Calculated properties

We ran r2SCAN on YPt<sub>4</sub>Ga<sub>2</sub> (P4<sub>2</sub>/mnm) and found that its bare conduction-electron plasma energy E<sub>p</sub> is 4.43 eV, its minimum unscreened ħω_p over polarizations is 3.35 eV, its lowest plasmon frequency is 14.88 eV, its plasmonic FOM (−Re ε/Im ε) at 633 nm is 0.04, its total solar absorptance of an opaque surface is 41 % and its visible transmittance T<sub>vis</sub> at a film thickness of 10 nm is 22 %.
We ran r²SCAN+rVV10 on a MnGa(001)/orthorhombic CaSnO<sub>3</sub>(010) stack (remark: this method failed a lab check: work of separation) and found that its work of separation is 2.51 J/m2.
When Sc<sub>3</sub>O<sub>2</sub>S<sub>2</sub> (R-3m) is calculated with r2SCAN, the crystallographic density D<sub>x</sub> is 3.69 g/cm³, the decomposition energy ΔE<sub>d</sub> (compound minus competing phases) is 32 meV/atom, the cohesive energy E<sub>c</sub> is 6.33 eV/atom and the DOS at the Fermi level is 0.42 per eV per atom.
When the point defect V<sub>Ba</sub> in BaCu<sub>2</sub>SnS<sub>4</sub> (P3<sub>1</sub>21) is calculated with r²SCAN with HSE06 band edges (remark: further charges may be stable), the (-1/-2) thermodynamic transition level above the valence band edge is 0.24 eV and the (-1/-2) thermodynamic transition level below the conduction band edge is 1.36 eV.
When Mo<sub>4</sub>Al<sub>2</sub>CN (P-31m) is calculated with PET-OMat-S (machine-learned potential), the heat of formation is -0.2 eV/atom.
We ran PBEsol on MgCd<sub>2</sub>SeTe<sub>2</sub> (P3m1) and found that its m<sub>h</sub>* (harmonic average over directions) is 0.211 mₑ, its Hill shear modulus is 14.10 GPa, its polycrystalline Young's modulus (Hill) is 38.05 GPa, its C11 is 66.32 GPa and its C12 is 33.28 GPa.
When CuIn<sub>2</sub>Ga<sub>8</sub> (P4/mmm) is calculated with r2SCAN, the bulk elastic modulus is 52 GPa.
When the point defect N<sub>i</sub> in wurtzite BeO (P6<sub>3</sub>mc) is calculated with r²SCAN, against HSE06's band edges, the donor energy level below the bottom of the conduction band is 6.86 eV, the E<sub>A</sub> − E<sub>V</sub> is 4.67 eV and the distance of the deepest charge transition level from the closer band edge is 4.67 eV.
When L21 Fe<sub>2</sub>TiGa is calculated with r2SCAN, the heat of formation is -0.2 eV/atom.
We ran HISS on TiMo<sub>2</sub>TaSi<sub>4</sub> (Pmm2) and found that its density of states N(E) averaged over approximately E<sub>F</sub> ± 0.2 eV is 0.283 states/eV per atom, its Hill shear modulus is 96.03 GPa, its polycrystalline Young's modulus (Hill) is 249.3 GPa, its ν<sub>VRH</sub> is 0.298, its polycrystalline P-wave velocity is 6.620 km/s and its transverse acoustic velocity v<sub>T</sub> in polycrystalline form is 3.550 km/s.
We ran r2SCAN on Hf2IrPt (Cmcm) and found that its volume-normalized absorption cross section of a small nanosphere in water (400–700 nm) is 14 μm²/μm³ and its volume-normalized absorption cross section of a small nanosphere in water (700–1350 nm) is 5.1 μm²/μm³.
We ran r²SCAN+rVV10 on C3H14Cl5N (Cc) and found that its elastic stiffness constant C<sub>11</sub> is 17.1 GPa, its elastic stiffness constant C<sub>12</sub> is 5.8 GPa, its elastic stiffness constant C<sub>13</sub> is 5.3 GPa, its elastic stiffness constant C<sub>22</sub> is 14.4 GPa, its elastic stiffness constant C<sub>23</sub> is 6.2 GPa and its elastic stiffness constant C<sub>33</sub> is 17.3 GPa.
When Ga2Te2Se (Cc) is calculated with r²SCAN+rVV10, the heat of formation is -0.5 eV/atom.
We ran r2SCAN on Ta<sub>5</sub>Pt (C2/m) and found that its elastic stiffness constant C<sub>44</sub> is 94.2 GPa, its elastic stiffness constant C<sub>55</sub> is 86.4 GPa, its elastic stiffness constant C<sub>66</sub> is 88.2 GPa, its elastic stiffness constant C<sub>15</sub> is -8.5 GPa, its elastic stiffness constant C<sub>25</sub> is -0.2 GPa and its elastic stiffness constant C<sub>35</sub> is 16.0 GPa.
We ran r2SCAN on tetragonal Ni2MnMgC (P4/mmm) and found that its Im ε<sub>inter</sub> at ħω = 0.5 eV is 50, its Im ε<sub>inter</sub> at ħω = 0.75 eV is 25, its Im ε<sub>inter</sub> at ħω = 1 eV is 15, its Im ε<sub>inter</sub> at ħω = 1.25 eV is 18, its Im ε<sub>inter</sub> at ħω = 1.5 eV is 33 and its Im ε<sub>inter</sub> at ħω = 2 eV is 21.
When the point defect Si<sub>Ga</sub> in Cu<sub>2</sub>Ga<sub>2</sub>Te<sub>3</sub>S (C2) is calculated with r²SCAN+rVV10 with HSE06 band edges, the (+1/0) thermodynamic transition level above the valence band edge is 1.26 eV, the (+1/0) thermodynamic transition level below the conduction band edge is 0.22 eV, the (0/-1) thermodynamic transition level above the valence band edge is 1.29 eV and the (0/-1) thermodynamic transition level below the conduction band edge is 0.19 eV.